Cu2O7Se2 [Pba2]
functional: r²SCAN+rVV10
elastic stiffness C11: 93.7 GPa
elastic stiffness C12: 39.5 GPa
elastic stiffness C13: 6.9 GPa
elastic stiffness C22: 188 GPa
elastic stiffness C23: 40.0 GPa
elastic stiffness C33: 51.8 GPa

RuCoCrGe [F-43m]
functional: r2SCAN meta-GGA
elastic stiffness C11: 262 GPa
elastic stiffness C12: 207 GPa
elastic stiffness C44: 131 GPa

PtCaSr2 [Pnma]
functional: r2SCAN meta-GGA
elastic stiffness C44: 5.1 GPa
elastic stiffness C55: 19.7 GPa
elastic stiffness C66: 14.7 GPa

TiCrCuSe4 [Imma]
functional: r2SCAN meta-GGA
elastic stiffness C11: 126 GPa
elastic stiffness C12: 51.6 GPa
elastic stiffness C13: 57.6 GPa
elastic stiffness C22: 129 GPa
elastic stiffness C23: 65.5 GPa
elastic stiffness C33: 115 GPa

InHfCu2 [Fm-3m]
functional: r2SCAN meta-GGA
elastic stiffness C11: 180 GPa
elastic stiffness C12: 115 GPa
elastic stiffness C44: 81.6 GPa

In4SiS4 [Cc]
functional: r²SCAN+rVV10 and r²SCAN
elastic stiffness C11: 46.1 GPa
elastic stiffness C12: 11.3 GPa
elastic stiffness C13: 24.3 GPa
elastic stiffness C22: 41.3 GPa
elastic stiffness C23: 12.6 GPa
elastic stiffness C33: 36.7 GPa

Rh5Dy8C12 [C2/m]
functional: r2SCAN meta-GGA
elastic stiffness C11: 256 GPa
elastic stiffness C12: 61.2 GPa
elastic stiffness C13: 111 GPa
elastic stiffness C22: 189 GPa
elastic stiffness C23: 66.4 GPa
elastic stiffness C33: 209 GPa

La3Al2Si2 [Immm]
functional: r2SCAN meta-GGA
elastic stiffness C11: 157 GPa
elastic stiffness C12: 42.5 GPa
elastic stiffness C13: 28.0 GPa
elastic stiffness C22: 101 GPa
elastic stiffness C23: 41.0 GPa
elastic stiffness C33: 139 GPa

Na3MnF6 [P21/c]
functional: r²SCAN+U
elastic stiffness C44: 24.6 GPa
elastic stiffness C55: 22.5 GPa
elastic stiffness C66: 24.0 GPa
elastic stiffness C15: -2.3 GPa
elastic stiffness C25: 4.7 GPa
elastic stiffness C35: -5.9 GPa

MgCrFe2B4 [Pmmm]
functional: r2SCAN meta-GGA
elastic stiffness C11: 332 GPa
elastic stiffness C12: 67.8 GPa
elastic stiffness C13: 69.5 GPa
elastic stiffness C22: 404 GPa
elastic stiffness C23: 83.5 GPa
elastic stiffness C33: 301 GPa

Zr6MgN [P-1]
functional: r2SCAN meta-GGA
elastic stiffness C45: 4.4 GPa
elastic stiffness C46: 1.8 GPa
elastic stiffness C56: 15.4 GPa

AuAsS [Pca21]
functional: r²SCAN+rVV10 and r²SCAN
elastic stiffness C44: 44.0 GPa
elastic stiffness C55: 8.4 GPa
elastic stiffness C66: 5.1 GPa

Al4Mo2Gd [I4/mmm]
functional: r2SCAN meta-GGA
elastic stiffness C11: 249 GPa
elastic stiffness C12: 98.5 GPa
elastic stiffness C13: 60.3 GPa
elastic stiffness C33: 307 GPa
elastic stiffness C44: 77.1 GPa
elastic stiffness C66: 112 GPa

Au2Mg4Y [P42/mnm]
functional: r2SCAN meta-GGA
elastic stiffness C11: 77.4 GPa
elastic stiffness C12: 41.6 GPa
elastic stiffness C13: 67.9 GPa
elastic stiffness C33: 84.5 GPa
elastic stiffness C44: 41.3 GPa
elastic stiffness C66: 29.9 GPa

AgLa2CsS4 [Cmcm]
functional: r²SCAN+rVV10
elastic stiffness C11: 93.0 GPa
elastic stiffness C12: 35.0 GPa
elastic stiffness C13: 27.6 GPa
elastic stiffness C22: 69.7 GPa
elastic stiffness C23: 37.8 GPa
elastic stiffness C33: 80.5 GPa

ZnAu6Pd5 [Cmmm]
functional: r2SCAN meta-GGA
elastic stiffness C44: 59.7 GPa
elastic stiffness C55: 56.1 GPa
elastic stiffness C66: 38.8 GPa